{"formula": "FePt3Ni3", "sg": "R3m, no. 160", "xc": "PET-OMat-S (machine-learned potential)", "formation energy [eV atom⁻¹]": -0.03}
{"formula": "MnPd2In", "sg": "I4/mmm", "xc": "DFT (LDA)", "formation energy [eV atom⁻¹]": -0.27}
{"formula": "Nb3BAs", "sg": "Cmcm", "xc": "DFT (r2SCAN)", "formation energy [eV atom⁻¹]": -0.66}
{"formula": "IrP2O5", "sg": "P-1, no. 2", "xc": "r2SCAN+rVV10", "formation energy [eV atom⁻¹]": -1.74}
{"formula": "ZrAu2Zn3", "sg": "P6/mmm, no. 191", "xc": "DFT (r2SCAN)", "formation energy [eV atom⁻¹]": -0.34}
{"formula": "Y4ZrSi", "sg": "P4mm, no. 99", "xc": "DFT (r2SCAN)", "formation energy [eV atom⁻¹]": -0.18}
{"formula": "Mn2TiS4", "sg": "C2/m, no. 12", "xc": "DFT (r2SCAN)", "formation energy [eV atom⁻¹]": -1.22}
{"formula": "Sr3Hg2Tl", "sg": "Cmmm, no. 65", "xc": "r2SCAN+rVV10", "formation energy [eV atom⁻¹]": -0.57}